DFT results

* SrIrO3 on AO-terminated BaZrO3 under −1.5% strain: PBE work of separation 2.96 J/m²
* TiC electrode on a HfO2/SiO2 gate dielectric (2.1 nm/0.5 nm) with 3 oxygen-plane and 4 contact-plane vacancies and the second plane containing 3 nitrogen and 1 oxygen: PBEsol rigid separation work of separation 10.9 J/m²
* TiN/HfO2 (2.1 nm)/SiO2 (0.4 nm) gate stack with 2 Al and 1 Zr in the cap plane, 3 vacancies in the oxygen plane and 4 vacancies in the contact plane: PBEsol rigid separation work of separation 7.73 J/m²
* Zr3Si5 contact to 3 × 10²⁰ cm⁻³ doped Si with 1/3 monolayer of Al in atomic plane 1: PBEsol work of separation 2.67 J/m², Fermi level depth in the slab's bands 0.00 eV
* NbN/HfO2 (1.4 nm)/SiO2 (0.8 nm) gate stack with 1 Al in the cap plane, 3 N in the oxygen plane, 1 Re and 3 W in the contact plane and 4 C in the second plane: PBE work of separation 6.93 J/m²
* HfN on 2.6 nm HfO2 and 0.4 nm SiO2, oxygen plane with 3 N: PBEsol work of separation 8.56 J/m²